monoclinic ordered In3.5Ga0.5Bi [C2/c] by r2SCAN+rVV10 => field gradient Vzz (Ga) -1.44 ×10²¹ V/m², field gradient's asymmetry (Ga) 0.00, quadrupole coupling size (Ga) 5.95 MHz, highest NQR line (Ga) 2.98 MHz, field gradient Vzz (Bi) -14.4 ×10²¹ V/m², field gradient's asymmetry (Bi) 0.84
1T-SiTe2 [P-3m1], Si 2p3/2 by HSE06 => binding energy from the Fermi level 99.88 eV